According to r²SCAN, tetragonal AuPt₂Mg₃ (#123) ((110) biaxial strain, ε∥ = +1.5%, ε⊥ = 0) has a lowest zone-center optical phonon frequency (negative if imaginary) of 53.88 cm-1.